DFT results

Formula & Symmetry & System & Method & Remark & Result \\
\hline
C$_{25}$H$_{32}$F$_{6}$NO$_{2}$PRu & P1, No. 1 & - & r2SCAN+rVV10 & - & zz component of the N electric-field-gradient tensor in its principal axis system -7.16 ×10²¹ V/m²; N quadrupolar asymmetry parameter η$_{Q}$ 0.22; N quadrupolar coupling magnitude 3.54 MHz; max. NQR freq. (N) 2.85 MHz; zz component of the Ru electric-field-gradient tensor in its principal axis system 5.77 ×10²¹ V/m²; Ru quadrupolar asymmetry parameter η$_{Q}$ 0.55 \\
YCuAl$_{4}$Ge$_{2}$ & R-3m, No. 166 & - & DFT (r2SCAN) & - & bulk modulus K 90 GPa \\
Ti (10-10) (P6$_{3}$/mmc)/CuBSe$_{2}$ (110) (I-42d) stack & - & - & r2SCAN+rVV10 & this method failed a lab check: work of separation & ideal work of separation 3.13 J m-2 \\
BaTeO$_{3}$ & P2$_{1}$/m, No. 11 & nitrogen at the oxygen position ($\mathrm{N_{O}}$), lattice site 2e (0.85, 0.25, 0.89), growth environment where the defect forms most readily & r2SCAN with HSE06 band edges & further charges may be stable & formation energy with the Fermi level at midgap 3.60 eV \\
Na₂CeCl₆ & R3̄, No. 148 & - & hybrid DFT (HSE06) & - & computed smallest direct gap 3.30 eV; computed E$_{g}$ (with SOC) 3.22 eV \\
PbO (100) (Pbcm)/Li$_{2}$O (111) (Fm-3m) heterostructure & - & - & r2SCAN+rVV10 with HSE06 band edges & - & VBO (PbO relative to Li$_{2}$O) -0.145 eV; CBO (PbO relative to Li$_{2}$O) -3.91 eV \\
RhAgZn$_{2}$ & P4/mmm, No. 123 & - & DFT (r2SCAN) & - & C$_{11}$ 223 GPa; C$_{12}$ 108 GPa; C$_{13}$ 133 GPa; C$_{33}$ 179 GPa; C$_{44}$ 88.6 GPa; C$_{66}$ 76.2 GPa \\
half-Heusler YNiBi & F-43m, No. 216 & evaluated at temperature T = 600 K & DFT (r2SCAN) & - & median mean free path of heat carriers 16 nm; median group velocity of heat-carrying phonons 2.2 km s⁻¹; median τ of heat-carrying phonons 6.4 ps \\
Y$_{6}$PTe$_{3}$Se$_{2}$ & C2/m, No. 12 & - & r2SCAN+rVV10 & - & Fermi-level DOS including spin-orbit effects 0.38 per eV per atom \\
TaWMo2C4 & Pmm2 & - & DFT (PBEsol) & - & wavenumber of the lowest-lying optical phonon at the Brillouin zone centre (negative if imaginary) 165.8 cm-1; EPC constant λ 0.349; electronic mean free path ℓ at 300 K 8.007 nm \\
Hf$_{2}$SnSSe$_{5}$ & P3m1, No. 156 & - & HSE06+D3(BJ) & - & computed energy band gap 0.97 eV \\
K$_{3}$La$_{2}$AcTe$_{6}$ & C2/m, No. 12 & - & r2SCAN+rVV10 & - & ΔE$_{f}$ -1.75 eV per atom \\
Y$_{4}$Te$_{3}$S$_{4}$ & C2/m, No. 12 & - & r2SCAN with spin–orbit coupling & - & σ/τ (undoped, best-conducting axis, 900 K) 0.0028 ×10¹⁸ per Ω m s; undoped conductivity-to-relaxation-time ratio in the second most conductive principal direction at 900 K 0.00027 ×10¹⁸ per Ω m s; smallest principal value of intrinsic σ/τ at 900 K 0.00014 ×10¹⁸ per Ω m s \\
ZrTe$_{3}$ (10-1) (P2$_{1}$/m)/AlP (110) (F-43m) stack & - & - & r2SCAN+rVV10 & - & shortest interatomic distance across the interface 2.57 Å; interfacial dipole energy -0.408 eV \\
V2ZrS5Te & P3m1 & - & HSE06+D3(BJ) & - & electronic density of states near the Fermi level (within about 0.2 eV) 0.092 states/eV per atom; near-E$_{F}$ spin polarization 51.84 %; highest spin magnetic moment among all atomic sites 1.259 μ_B \\
ordered Sc$_{3}$In$_{0.5}$Al$_{0.5}$ & P4/mmm, No. 123 & - & DFT (r2SCAN) & - & 3p orbital population per Al atom (occupied states) 2.8; E$_{F}$-referenced center of mass of the occupied Al 3p partial DOS -1.83 eV \\
Al$_{2}$VCl$_{8}$ & C2/c, No. 15 & - & r2SCAN+U+rVV10 & - & net spin moment 0.00 μB/atom \\
V3Rh & Pm-3n & - & DFT (r2SCAN) & - & wavelength of the reflectance dip 390 nm; dip reflectivity R$_{dip}$ 53 % \\
RuAl (100) (Pm-3m)/SnO$_{2}$ (110) (P4$_{2}$/mnm) stack & - & - & r2SCAN+rVV10 & - & shortest interatomic distance across the interface 1.92 Å; interfacial dipole energy -1.63 eV \\
HfPdPtZn & I-4m2 & - & DFT (r2SCAN) & - & C$_{11}$ 209 GPa; C$_{12}$ 166 GPa; C$_{13}$ 161 GPa; C$_{33}$ 274 GPa; C$_{44}$ 79.6 GPa; C$_{66}$ 103 GPa \\
Cu$_{2}$ZrTe$_{3}$ & P2$_{1}$/m, No. 11 & - & r2SCAN+rVV10 & - & ΔE$_{f}$ -0.57 eV per atom \\
MgZrI$_{6}$ & P-31c, No. 163 & - & r2SCAN+rVV10 & - & bulk modulus K 14 GPa \\
FrGdSe$_{2}$ & R-3m, No. 166 & - & r2SCAN+rVV10 & - & splitting between the top valence band and the next same-spin band 0.00 eV \\
SrIn$_{2}$As$_{2}$ & P2$_{1}$/m, No. 11 & - & r2SCAN+rVV10 & - & nearest-neighbour bond length d(In–As) 2.67 Å; nearest-neighbour bond length d(Sr–As) 3.10 Å \\
Y$_{3}$Sc$_{2}$Sn$_{3}$ & P6$_{3}$/mcm, No. 193 & - & DFT (r2SCAN) & - & Fermi-level DOS including spin-orbit effects 0.49 per eV per atom \\
InSn & P-6m2, No. 187 & lead at the indium position ($\mathrm{Pb_{In}}$), substitution level 1/18 & OFR2 & doubtful: it includes the strain energy of another functional's geometry & substitution energy 0.01 eV \\
LaNiRh$_{2}$B & P4/mmm, No. 123 & - & DFT (r2SCAN) & - & La 5d projected DOS at the Fermi level (states/eV per La atom) 0.042; La 4f projected DOS at the Fermi level (states/eV per La atom) 0.010; Ni 3d projected DOS at the Fermi level (states/eV per Ni atom) 0.14; Rh 4d projected DOS at the Fermi level (states/eV per Rh atom) 0.11; B 2p projected DOS at the Fermi level (states/eV per B atom) 0.16 \\
V$_{4}$MoAl & P4/mmm, No. 123 & pressure: 2 GPa & hybrid DFT (HSE06) & without LO-TO splitting & highest-frequency Γ mode without LO–TO splitting 354 cm-1 \\
CoB & Pnma, No. 62 & As as a dilute alloying solute & DFT (r2SCAN) & it replaces B; with a chemical potential of -0.57 eV for the replaced atom & enthalpy of solution from the pure element 3.15 eV \\
ZrSiS (001) (P4/nmm)/Zn$_{2}$SnO$_{4}$ (100) (Imma) [spinel (110)] Schottky contact & - & - & r2SCAN+rVV10 with HSE06 band edges & this method failed a lab check: a barrier's change between two metals on one substrate & barrier height Φ$_{Bn}$ 0.439 eV; barrier height Φ$_{Bp}$ 2.38 eV \\
V$_{2}$CrB$_{6}$ & P6/mmm, No. 191 & - & DFT (r2SCAN) & - & J$_{s}$ 0.25 T; DOS spin polarization at E$_{F}$ 11 % \\
Fr$_{2}$YInBr$_{6}$ & Fm-3m, No. 225 & - & r2SCAN with spin–orbit coupling & - & magnitude of the valence-band spin splitting 0.00 meV; coefficient α of the SOC-induced valence-band spin splitting 0.00 eV Å; spin splitting of the conduction band 0.00 meV; spin-splitting strength α in the conduction band 0.00 eV Å \\